Within HSE, Fe3Co3Pt2Ni2 (P4mm) (remark: another spin order may be lower) is found to have a total spin moment of 17.70 μB/formula unit.
Within r2SCAN+rVV10, Sb3Te7 (P-3m1, #164) is found to have a total spin moment per formula unit of 0.00 μB.
Within r2SCAN+rVV10, FePS4 (C2/m) is found to have a magnetic moment of 0.00 μB/formula unit.
Within r²SCAN, Ti9Ga2Al (P4/mmm, #123) is found to have a total spin moment of 0.00 μB/formula unit.
Rb2LiCuMg2Te4 (C222, #21) was studied in r2SCAN+rVV10, where its magnetic moment per formula unit equals 0.00 μB.
Within r2SCAN+U, NiSiF6 (R-3, #148) (remark: the magnetic order is undecided) is found to have a total spin moment of 2.0 μB per formula unit.
Within HSE, CdCo3O4 (P-4m2, #115) (remark: not the ground state) is found to have a total magnetic moment per formula unit of 9.00 μB.
Within LAK, TaTi2NbO8 (Pmmm, #47) (remark: another spin order may be lower) is found to have a magnetic moment of 1.88 μB per formula unit.
Li2GaAlSe4 (I-4, #82) was studied in HSEsol, where its total spin moment equals 0.00 μB per formula unit.
Within r2SCAN+rVV10, Si(CN2)2 (Pn-3m, #224) is found to have a total spin moment of 0.00 μB/formula unit.
Cs3SrCa2Bi3 (Pmmn, #59) was studied in r2SCAN+rVV10, where its magnetic moment equals 0.00 μB per formula unit.
Within r²SCAN, CaHfNi2 (Fm-3m, #225) is found to have a magnetic moment of 0.00 μB/formula unit.